First-principles data

- LaYCu2GeSi (space group P3m1): r2SCAN wavelength at the reflectance minimum 450 nm, R at the reflectance dip 35 %
- SrPd2GeSb (space group P4/nmm): r2SCAN wavelength at the reflectance minimum 410 nm, R at the reflectance dip 21 %
- La2Au7Al3 (space group P2/m): r2SCAN wavelength at the reflectance minimum 410 nm, R at the reflectance dip 39 %
- PdCr2S4 (space group Fd-3m): r2SCAN wavelength at the reflectance minimum 420 nm, R at the reflectance dip 32 %
- BaNbRuAs2 (space group I-4m2): r2SCAN wavelength at the reflectance minimum 560 nm, R at the reflectance dip 37 %
- Sr5Mg4Ag (space group P4/mmm): r2SCAN wavelength at the reflectance minimum 670 nm, R at the reflectance dip 46 %
- HfCoCu (space group Cmcm): r2SCAN wavelength at the reflectance minimum 610 nm, R at the reflectance dip 56 %
- Y2Pd2Al (space group Immm): r2SCAN wavelength at the reflectance minimum 400 nm, R at the reflectance dip 30 %